First-principles data

Q: What does r2SCAN with hybrid band edges give for 4H-SiC with an a-Ba2Ga2O5 overlayer (remark: a learned potential made the glass)?
A: The valence band offset (VBO, hole barrier) is 1.97 eV.